Crystal  Symmetry  Case  Theory  Remark  Result
GaGeSe  R-3m, #166  holes  r²SCAN + spin-orbit coupling  The undoped crystal's own electrons and holes change the coefficient by 10 μV/K or more up to 10¹⁸ per cm³ at 900 K, and the second set's often at heavier doping and lower temperature too. Those values hang on the gap, and on giving electrons and holes the same relaxation time. r2SCAN usually makes a gap too narrow. HSE06 gives these bands a gap of 0.98 eV  300 K Seebeck coefficient when doped to 1e+18 carriers per cubic centimeter 410 uV/K; 300 K Seebeck coefficient when doped to 1e+19 carriers per cubic centimeter 228 uV/K; 300 K Seebeck coefficient when doped to 1e+20 carriers per cubic centimeter 88 uV/K; 300 K Seebeck coefficient when doped to 1e+21 carriers per cubic centimeter 30 uV/K
KCaBe2(BO3)2F  P-31c, #163  free carriers (electrons)  r²SCAN + spin-orbit coupling  -  300 K Seebeck coefficient when doped to 1e+18 carriers per cubic centimeter -425 uV/K; 300 K Seebeck coefficient when doped to 1e+19 carriers per cubic centimeter -232 uV/K; 300 K Seebeck coefficient when doped to 1e+20 carriers per cubic centimeter -80 uV/K
KB5O6(OH)4·2H2O  Aea2, #41  free carriers (electrons)  HSE06 + spin-orbit coupling  -  300 K Seebeck coefficient when doped to 1e+18 carriers per cubic centimeter -427 uV/K; 300 K Seebeck coefficient when doped to 1e+19 carriers per cubic centimeter -234 uV/K; 300 K Seebeck coefficient when doped to 1e+20 carriers per cubic centimeter -79 uV/K
MgBe2P2  P-3m1, #164  free carriers (electrons)  r²SCAN + spin-orbit coupling  -  300 K Seebeck coefficient when doped to 1e+18 carriers per cubic centimeter -411 uV/K; 300 K Seebeck coefficient when doped to 1e+19 carriers per cubic centimeter -220 uV/K; 300 K Seebeck coefficient when doped to 1e+20 carriers per cubic centimeter -72 uV/K
Sr3Ga3Ge2NbO14  P321, #150  free carriers (electrons)  HSE06 + spin-orbit coupling  -  300 K Seebeck coefficient when doped to 1e+18 carriers per cubic centimeter -488 uV/K; 300 K Seebeck coefficient when doped to 1e+19 carriers per cubic centimeter -294 uV/K; 300 K Seebeck coefficient when doped to 1e+20 carriers per cubic centimeter -134 uV/K; 300 K Seebeck coefficient when doped to 1e+21 carriers per cubic centimeter -48 uV/K
RbPbPS4  P212121, #19  free carriers (electrons)  HSE06 + spin-orbit coupling  -  300 K Seebeck coefficient when doped to 1e+18 carriers per cubic centimeter -553 uV/K; 300 K Seebeck coefficient when doped to 1e+19 carriers per cubic centimeter -355 uV/K; 300 K Seebeck coefficient when doped to 1e+20 carriers per cubic centimeter -161 uV/K; 300 K Seebeck coefficient when doped to 1e+21 carriers per cubic centimeter -48 uV/K
cubic LaAlO3  Pm-3m, #221  free carriers (electrons)  r²SCAN + spin-orbit coupling  -  300 K Seebeck coefficient when doped to 1e+18 carriers per cubic centimeter -480 uV/K; 300 K Seebeck coefficient when doped to 1e+19 carriers per cubic centimeter -285 uV/K; 300 K Seebeck coefficient when doped to 1e+20 carriers per cubic centimeter -114 uV/K; 300 K Seebeck coefficient when doped to 1e+21 carriers per cubic centimeter -29 uV/K
Ba2Zr7O16  R-3  holes  r²SCAN + spin-orbit coupling  -  300 K Seebeck coefficient when doped to 1e+18 carriers per cubic centimeter 640 uV/K; 300 K Seebeck coefficient when doped to 1e+19 carriers per cubic centimeter 441 uV/K; 300 K Seebeck coefficient when doped to 1e+20 carriers per cubic centimeter 245 uV/K; 300 K Seebeck coefficient when doped to 1e+21 carriers per cubic centimeter 95 uV/K
MgTeO3  Pnma, #62  free carriers (electrons)  r²SCAN + spin-orbit coupling  -  300 K Seebeck coefficient when doped to 1e+18 carriers per cubic centimeter -670 uV/K; 300 K Seebeck coefficient when doped to 1e+19 carriers per cubic centimeter -472 uV/K; 300 K Seebeck coefficient when doped to 1e+20 carriers per cubic centimeter -277 uV/K; 300 K Seebeck coefficient when doped to 1e+21 carriers per cubic centimeter -99 uV/K
AlSiP3  Pnma, #62  free carriers (electrons)  r²SCAN + spin-orbit coupling  The undoped crystal's own electrons and holes change the coefficient by 10 μV/K or more up to 10¹⁸ per cm³ at 600 K and up to 10¹⁹ at 900 K, and the second set's often at heavier doping and lower temperature too. Those values hang on the gap, and on giving electrons and holes the same relaxation time. r2SCAN usually makes a gap too narrow. HSE06 gives these bands a gap of 0.87 eV  300 K Seebeck coefficient when doped to 1e+18 carriers per cubic centimeter -404 uV/K; 300 K Seebeck coefficient when doped to 1e+19 carriers per cubic centimeter -214 uV/K; 300 K Seebeck coefficient when doped to 1e+20 carriers per cubic centimeter -70 uV/K
CsNa3P4O12·4H2O  Imm2, #44  free carriers (electrons)  HSE06 + spin-orbit coupling  -  300 K Seebeck coefficient when doped to 1e+18 carriers per cubic centimeter -412 uV/K; 300 K Seebeck coefficient when doped to 1e+19 carriers per cubic centimeter -221 uV/K; 300 K Seebeck coefficient when doped to 1e+20 carriers per cubic centimeter -72 uV/K
Ba2CaB6O12  R-3c, #167  free carriers (electrons)  HSE06 + spin-orbit coupling  -  300 K Seebeck coefficient when doped to 1e+18 carriers per cubic centimeter -420 uV/K; 300 K Seebeck coefficient when doped to 1e+19 carriers per cubic centimeter -228 uV/K; 300 K Seebeck coefficient when doped to 1e+20 carriers per cubic centimeter -77 uV/K
Ba3In2O6  I4/mmm, #139  free carriers (electrons)  HSE06 + spin-orbit coupling  -  300 K Seebeck coefficient when doped to 1e+18 carriers per cubic centimeter -382 uV/K; 300 K Seebeck coefficient when doped to 1e+19 carriers per cubic centimeter -195 uV/K; 300 K Seebeck coefficient when doped to 1e+20 carriers per cubic centimeter -67 uV/K
zircon-type TmPO4  -  free carriers (electrons)  HSE  -  300 K Seebeck coefficient when doped to 1e+18 carriers per cubic centimeter -419 uV/K; 300 K Seebeck coefficient when doped to 1e+19 carriers per cubic centimeter -235 uV/K; 300 K Seebeck coefficient when doped to 1e+20 carriers per cubic centimeter -141 uV/K; 300 K Seebeck coefficient when doped to 1e+21 carriers per cubic centimeter -79 uV/K
Mg2SnGeP4  I-4, #82  free carriers (electrons)  r²SCAN + spin-orbit coupling  -  300 K Seebeck coefficient when doped to 1e+18 carriers per cubic centimeter -551 uV/K; 300 K Seebeck coefficient when doped to 1e+19 carriers per cubic centimeter -354 uV/K; 300 K Seebeck coefficient when doped to 1e+20 carriers per cubic centimeter -173 uV/K; 300 K Seebeck coefficient when doped to 1e+21 carriers per cubic centimeter -60 uV/K
orthorhombic BaF2  -  holes  HSE06 + spin-orbit coupling  The holes are so heavy that they may hop rather than move in bands, which the calculation assumes  300 K Seebeck coefficient when doped to 1e+18 carriers per cubic centimeter 761 uV/K; 300 K Seebeck coefficient when doped to 1e+19 carriers per cubic centimeter 563 uV/K; 300 K Seebeck coefficient when doped to 1e+20 carriers per cubic centimeter 368 uV/K; 300 K Seebeck coefficient when doped to 1e+21 carriers per cubic centimeter 191 uV/K
Hf2ZrPd4Sb4  I-42m, #121  holes  HSE06 + spin-orbit coupling  -  300 K Seebeck coefficient when doped to 1e+18 carriers per cubic centimeter 539 uV/K; 300 K Seebeck coefficient when doped to 1e+19 carriers per cubic centimeter 348 uV/K; 300 K Seebeck coefficient when doped to 1e+20 carriers per cubic centimeter 187 uV/K; 300 K Seebeck coefficient when doped to 1e+21 carriers per cubic centimeter 63 uV/K
Mg3Sn2O7  Cmc21, #36  holes  r²SCAN + spin-orbit coupling  The holes are so heavy that they may hop rather than move in bands, which the calculation assumes  300 K Seebeck coefficient when doped to 1e+18 carriers per cubic centimeter 783 uV/K; 300 K Seebeck coefficient when doped to 1e+19 carriers per cubic centimeter 585 uV/K; 300 K Seebeck coefficient when doped to 1e+20 carriers per cubic centimeter 387 uV/K; 300 K Seebeck coefficient when doped to 1e+21 carriers per cubic centimeter 196 uV/K
AgCu2SbS4  I-42m, #121  free carriers (electrons)  r²SCAN + spin-orbit coupling  The undoped crystal's own electrons and holes change the coefficient by 10 μV/K or more up to 10¹⁸ per cm³ at 300 K, up to 10¹⁹ at 600 K and up to 10²⁰ at 900 K, and the second set's often at heavier doping and lower temperature too. Those values hang on the gap, and on giving electrons and holes the same relaxation time. r2SCAN usually makes a gap too narrow. HSE06 gives these bands a gap of 0.72 eV  300 K Seebeck coefficient when doped to 1e+18 carriers per cubic centimeter -79 uV/K; 300 K Seebeck coefficient when doped to 1e+19 carriers per cubic centimeter -68 uV/K; 300 K Seebeck coefficient when doped to 1e+20 carriers per cubic centimeter -75 uV/K
SrPdPt2O6  Cmmm  holes  r²SCAN + spin-orbit coupling  The undoped crystal's own electrons and holes change the coefficient by 10 μV/K or more up to 10¹⁸ per cm³ at 300 K, up to 10²⁰ at 600 K and up to 10²⁰ at 900 K, and the second set's often at heavier doping and lower temperature too. Those values hang on the gap, and on giving electrons and holes the same relaxation time. r2SCAN usually makes a gap too narrow. HSE06 gives these bands a gap of 1.67 eV  300 K Seebeck coefficient when doped to 1e+18 carriers per cubic centimeter 696 uV/K; 300 K Seebeck coefficient when doped to 1e+19 carriers per cubic centimeter 510 uV/K; 300 K Seebeck coefficient when doped to 1e+20 carriers per cubic centimeter 314 uV/K; 300 K Seebeck coefficient when doped to 1e+21 carriers per cubic centimeter 129 uV/K
Cu2CdSnSe2S2  C2  holes  HSE06 + spin-orbit coupling  -  300 K Seebeck coefficient when doped to 1e+18 carriers per cubic centimeter 518 uV/K; 300 K Seebeck coefficient when doped to 1e+19 carriers per cubic centimeter 326 uV/K; 300 K Seebeck coefficient when doped to 1e+20 carriers per cubic centimeter 164 uV/K; 300 K Seebeck coefficient when doped to 1e+21 carriers per cubic centimeter 58 uV/K
InSe  I4/mmm, #139  holes  r²SCAN + spin-orbit coupling  The undoped crystal's own electrons and holes change the coefficient by 10 μV/K or more up to 10²⁰ per cm³ at 300 K, up to 10²⁰ at 600 K and up to 10²⁰ at 900 K, and the second set's often at heavier doping and lower temperature too. Those values, of which some even have their sign reversed, hang on the overlap, and on giving electrons and holes the same relaxation time. r2SCAN can close a real gap. HSE06 gives these bands a gap of 0.13 eV  300 K Seebeck coefficient when doped to 1e+18 carriers per cubic centimeter -10 uV/K; 300 K Seebeck coefficient when doped to 1e+19 carriers per cubic centimeter -1 uV/K; 300 K Seebeck coefficient when doped to 1e+20 carriers per cubic centimeter 61 uV/K; 300 K Seebeck coefficient when doped to 1e+21 carriers per cubic centimeter 37 uV/K
CuAlCOCl4  P-1, #2  free carriers (electrons)  r²SCAN + spin-orbit coupling  The electrons are so heavy that they may hop rather than move in bands, which the calculation assumes  300 K Seebeck coefficient when doped to 1e+18 carriers per cubic centimeter -780 uV/K; 300 K Seebeck coefficient when doped to 1e+19 carriers per cubic centimeter -581 uV/K; 300 K Seebeck coefficient when doped to 1e+20 carriers per cubic centimeter -383 uV/K; 300 K Seebeck coefficient when doped to 1e+21 carriers per cubic centimeter -184 uV/K
LaGeBO5  P31  holes  HSE06 + spin-orbit coupling  -  300 K Seebeck coefficient when doped to 1e+18 carriers per cubic centimeter 720 uV/K; 300 K Seebeck coefficient when doped to 1e+19 carriers per cubic centimeter 522 uV/K; 300 K Seebeck coefficient when doped to 1e+20 carriers per cubic centimeter 322 uV/K; 300 K Seebeck coefficient when doped to 1e+21 carriers per cubic centimeter 110 uV/K